{"formula": "tetragonal BaAu₂SnSb (barium gold tin antimonide)", "sg": "I4̄m2, no. 119", "xc": "r²SCAN+rVV10", "worst-axis resistivity scaling figure of merit ρ0 × λ [×10⁻¹⁶ Ω m²]": 31.7}
{"formula": "CaLaIrZn", "sg": "Amm2", "xc": "HSE06 hybrid DFT", "lowest zone-center optical phonon frequency (negative if imaginary) [cm-1]": 69.17}
{"formula": "rock-salt barium sulfide", "xc": "the study of doping limits (r²SCAN, against HSE06's band edges)", "p-type dopability limit above the valence band edge [eV]": -0.09, "n-type doping limit (E_CBM − EF) [eV]": -1.57, "max(n-type doping limit below CBM, p-type doping limit above VBM) [eV]": -0.09}
{"formula": "rhombohedral Al₈PAs₅Sb₂", "sg": "R3m, no. 160", "case": "under biaxial strain of +1% in the (112̄0) plane, other dimensions fixed", "xc": "r2SCAN meta-GGA", "remark": "doubtful", "conduction-band effective mass [m_0]": 0.35}